First-principles data

crystal  symmetry  functional  result
AuSc4Se2S  P2/m  r²SCAN  unit cell volume 161.4 Å³; number of formula units Z 1
TlSeO2F  P21/m  vdW-DF-cx  unit cell volume 196.0 Å³; number of atoms in the cell 10
Fe₂CoCu  I4/mmm, No. 139  EAM (force field)  unit cell volume 374.5 Å³; number of atoms in the cell 32; volume per atom 11.70 Å³
Cu7S8  R-3m  PBE  unit cell volume (hexagonal axes, 45 atoms) 781.2 Å³; volume per atom 17.36 Å³
Al₃B₅P₅As₃  P3m1, No. 156  mBEEF  unit cell volume (16 atoms) 246.9 Å³
ZrGeSi4N8  Pm  GFN1-xTB (tight binding)  unit cell volume (14 atoms) 167.5 Å³; volume per atom 11.97 Å³
Er2O2S  P-3m1  r²SCAN  unit cell volume 79.00 Å³; number of formula units Z 1
Ga2Al2PSb3  P1  PBEsol  unit cell volume 211.8 Å³; number of atoms in the cell 8; volume per atom 26.47 Å³
MoSiC₂  R3m, No. 160  RPBE  unit cell volume (hexagonal axes, Z = 3) 142.7 Å³
CuAuZnGeS₄  I-4, No. 82  r²SCAN  unit cell volume 316.9 Å³; number of formula units Z 2; volume per atom 19.80 Å³
Y2Rh2PbSi  Imma  HSE03  unit cell volume (Z = 4) 504.1 Å³; volume per atom 21.00 Å³
rock salt RbCl  -  r²SCAN  unit cell volume (Z = 4) 289.4 Å³; volume per atom 36.18 Å³